Q: What does band alignment in G0W0 (on r2SCAN's bands) give for the (1 0 0) facet of IrAuSe<sub>4</sub> (space group P2/m)?
A: The G0W0 ionization potential of the most stable surface is 6.30 eV and the surface electron affinity χ at the G_0W_0 level is 5.74 eV.

Task: estimate the r²SCAN result for Zn<sub>8</sub>Pt<sub>3</sub>Sr<sub>3</sub> (space group Immm).
Answer: CIELAB lightness L* 81, CIELAB a* 1, CIELAB yellow-blue coordinate b* 8 and chroma C* 8

Task: estimate the r²SCAN result for Au<sub>5</sub>Cu<sub>6</sub>Pt (space group Immm).
Answer: mean imaginary dielectric constant ε₂ due to interband transitions at wavelengths of 800 to 2500 nm 30

Task: estimate the r2SCAN+U result for Mn<sub>2</sub>MgO<sub>4</sub> (space group Cc).
Answer: 11 component of the elastic stiffness tensor in Voigt notation 256 GPa, 12 component of the elastic stiffness tensor in Voigt notation 118 GPa, 13 component of the elastic stiffness tensor in Voigt notation 103 GPa, 22 component of the elastic stiffness tensor in Voigt notation 273 GPa, 23 component of the elastic stiffness tensor in Voigt notation 110 GPa and 33 component of the elastic stiffness tensor in Voigt notation 287 GPa

Q: What does r²SCAN give for a (101)-oriented surface of LaRhIrGe₂ (space group P4/nmm, No. 129) (2 La termination above RhGe)?
A: The electron work function is 2.26 eV.

Q: What does r²SCAN give for Pt<sub>2</sub>La<sub>2</sub>Sr (space group P4/mbm)?
A: The partial DOS of Sr 4d states at E<sub>F</sub> per eV and Sr atom is 0.75, the partial DOS of La 5d states at E<sub>F</sub> per eV and La atom is 0.98, the partial DOS of La 4f states at E<sub>F</sub> per eV and La atom is 0.13 and the partial DOS of Pt 5d states at E<sub>F</sub> per eV and Pt atom is 0.13.

Task: estimate the r2SCAN+rVV10 and r2SCAN result for LiC<sub>5</sub>H<sub>3</sub>O<sub>4</sub>N<sub>2</sub>·H<sub>2</sub>O (space group P1).
Answer: band center of the strongest IR absorption 3119 cm^-1, IR intensity of the most intense mode 2037 km/mol, infrared intensity sum 14046 km/mol and highest polar longitudinal optical phonon frequency 3571 cm^-1

Task: estimate the r2SCAN+rVV10 result for C<sub>14</sub>H<sub>26</sub>Cl<sub>4</sub>Hg<sub>2</sub>N<sub>2</sub>O<sub>4</sub>P<sub>2</sub>S<sub>2</sub> (space group P-1).
Answer: S 3p orbital occupancy per atom 4.5, band center ε_3p − E<sub>VBM</sub> of occupied S states -2.72 eV, Cl 3p orbital occupancy per atom 5.6 and band center ε_3p − E<sub>VBM</sub> of occupied Cl states -2.15 eV

Q: What does r²SCAN give for NiCoLa<sub>2</sub>C (space group P4/mmm)?
A: The ρ × λ (worst axis) is 27.7 ×10⁻¹⁶ Ω m².

Task: estimate the r²SCAN result for BaTiIrO₆ (space group P312, No. 149).
Answer: max. atomic-sphere spin moment m<sub>s</sub> 1.15 μB

Q: What does r²SCAN give for YAlB<sub>2</sub>O<sub>6</sub> (space group R-3)?
A: The formation energy from the elements is -3.16 eV/atom.

Q: What does r²SCAN give for VCrMnS<sub>4</sub> (space group Cm) (at 300 K)?
A: The cubic anharmonicity of the forces at classical thermal amplitudes as a percentage of the harmonic term is 19, the 100 × τ<sub>4ph</sub>⁻¹/τ<sub>total</sub>⁻¹ for heat-carrying modes is 10 and the 100 × κ<sub>C</sub>/(κ<sub>P</sub> + κ<sub>C</sub>) is 5.

Task: estimate the r2SCAN with HSE06's shift result for amorphous In<sub>0.57</sub>Ga<sub>0.33</sub>Sn<sub>0.1</sub>O<sub>1.55</sub> (remark: a learned potential made the glass).
Answer: refractive index at a wavelength of 633 nm 2.060

Q: What does r2SCAN+rVV10 give for C<sub>23</sub>H<sub>22</sub>O<sub>5</sub> (space group P1)?
A: The electron density-of-states effective mass is 8.6 m_e, the CB effective density of states at 300 K is 6.3e+20 per cm³, the energy separation between the two lowest conduction bands is 0.60 eV, the hole effective mass m<sub>h</sub>* is 7.4 m_e, the hole DOS mass m<sub>dh</sub> is 6.8 m_e and the effective density of states for holes at T = 300 K is 4.4e+20 per cm³.

Q: What does GLLB-SC give for ZnHgCd<sub>2</sub>S<sub>4</sub> (space group Pm) (-1.5% biaxial strain in the (001) plane)?
A: The direction-averaged hole mass m<sub>h</sub> (harmonic mean) is 0.407 m_e.

Task: estimate the MS-B86bl result for CaNiZnSi2 (space group I-4m2).
Answer: formation energy from the elements -0.39 eV/atom